r²SCAN+rVV10 predicts that SrMo2O5(SeO3)2 (P-1) has a hole density-of-states effective mass of 5.0 m_0, an effective density of states at the valence band edge at 300 K of 2.8e+20 cm^-3 and a splitting of the top two valence bands of 0.19 eV.

r²SCAN+rVV10 gives LiInP2Se6 (C2) a hole density-of-states effective mass of 1.6 m_0, an effective density of states at the valence band edge at 300 K of 4.9e+19 cm^-3 and a splitting of the top two valence bands of 0.35 eV.